According to DFT (PBEsol), Ga2 Se1 Si1 (space group Cm, no. 8) has an energy relative to the I-42d order of 53.80 meV/atom.